Simulation summary

melilite-type Na2O7V2Zn, p-type carriers; r2SCAN with spin–orbit coupling; thermoelectric power (TEP) at 900 K with doping of 1e+18 per cubic centimetre: 803 μV K⁻¹; thermoelectric power (TEP) at 900 K with doping of 1e+19 per cubic centimetre: 605 μV K⁻¹; thermoelectric power (TEP) at 900 K with doping of 1e+20 per cubic centimetre: 406 μV K⁻¹; thermoelectric power (TEP) at 900 K with doping of 1e+21 per cubic centimetre: 209 μV K⁻¹
germanium selenide [R-3m, #166], free carriers (electrons); HSE06 with spin–orbit coupling; thermoelectric power (TEP) at 900 K with doping of 1e+18 per cubic centimetre: -96 μV K⁻¹; thermoelectric power (TEP) at 900 K with doping of 1e+19 per cubic centimetre: -127 μV K⁻¹; thermoelectric power (TEP) at 900 K with doping of 1e+20 per cubic centimetre: -226 μV K⁻¹; thermoelectric power (TEP) at 900 K with doping of 1e+21 per cubic centimetre: -107 μV K⁻¹
Cu3Mg2O6Sb [R-3c, #167], p-type carriers; HSE06 with spin–orbit coupling; thermoelectric power (TEP) at 900 K with doping of 1e+18 per cubic centimetre: 870 μV K⁻¹; thermoelectric power (TEP) at 900 K with doping of 1e+19 per cubic centimetre: 672 μV K⁻¹; thermoelectric power (TEP) at 900 K with doping of 1e+20 per cubic centimetre: 473 μV K⁻¹; thermoelectric power (TEP) at 900 K with doping of 1e+21 per cubic centimetre: 276 μV K⁻¹
matlockite-type SrBrF [P4/nmm], electrons; r2SCAN with spin–orbit coupling; thermoelectric power (TEP) at 900 K with doping of 1e+18 per cubic centimetre: -579 μV K⁻¹; thermoelectric power (TEP) at 900 K with doping of 1e+19 per cubic centimetre: -383 μV K⁻¹; thermoelectric power (TEP) at 900 K with doping of 1e+20 per cubic centimetre: -199 μV K⁻¹